Calculated properties

* Cu2ZnO4 (I41/amd), calculated at 300 K: r2SCAN lattice thermal conductivity along the a axis within a single 100 nm grain 21 W/m·K, lattice thermal conductivity κL of an individual 100 nm crystallite along the b axis 21 W/m·K, c-axis lattice thermal conductivity of a single 100 nm grain 3.2 W/m·K
* FeTi2P3O12 (R3c), element: Fe: a learned potential, harmonic, on a structure that the potential relaxed and DFT didn't minimum optical mode frequency at Γ from a machine-learning force field (MLFF, imaginary modes negative) 96 cm-1, ω_max(Γ) (MLIP, no LO-TO splitting) 1196 cm-1, lowest cell-doubling zone-boundary phonon frequency (MLIP, imaginary modes shown as negative) 64 cm-1, imaginary soft-mode frequency from an ML potential (most negative value, 0 if none) 0 cm-1, highest phonon frequency from a machine-learned interatomic potential 1198 cm-1, average phonon frequency from a machine-learning interatomic potential 498 cm-1
* Cs2K2OI2 (I4/mmm): SCAN computed minimum vertical band gap 1.859 eV
* La2Fe3CoSi4 (P-4m2): r2SCAN (remark: metallic, and in good metals electrons carry most of the heat) Pugh's ratio B/G 1.49, compressional wave velocity 5.58 km s⁻¹, transverse sound velocity 3.32 km s⁻¹, average acoustic velocity 3.68 km s⁻¹, TD 427 K, minimum lattice contribution to the thermal conductivity 1.0 W/m·K
* TiHfW2N4 (Pmm2): PBEsol longitudinal sound speed in the polycrystalline material 6.904 km s⁻¹, polycrystalline shear wave velocity 4.097 km s⁻¹, Debye temperature from elastic constants 621.2 K
* Ac2MgMnO6 (Fm-3m): r2SCAN+U average Bader charge of Mg 1.75 e, average Bader charge of Mn 2.00 e, average Bader charge of Ac 2.28 e, average Bader charge of O -1.39 e
* BaLa2ZnS5 (I4/mcm), Zr on La's site: r2SCAN with HSE06 band edges zero-phonon transition energy for hole capture by the q = 0 defect 1.65 eV, relaxation energy E_rel (hole capture, initial charge 0) 0.43 eV, mean energy of the phonons coupled to hole capture by a centre of charge 0 29 meV, S (Huang–Rhys, lower bound) for h⁺ capture at q = 0 15.2, classical barrier ΔEb for non-radiative hole capture in the 0 charge state 0.85 eV, luminescence band maximum for radiative capture of a hole by the defect with charge 0 1.22 eV
* Ca3GaN3 (P21/c): r2SCAN number of electrons in occupied 4s states per Ga atom 0.8, occupied Ga 4s band center relative to the valence band maximum -7.31 eV, number of electrons in occupied 4p states per Ga atom 1.4, occupied Ga 4p band center relative to the valence band maximum -4.40 eV, number of electrons in occupied 2p states per N atom 4.7, occupied N 2p band center relative to the valence band maximum -1.27 eV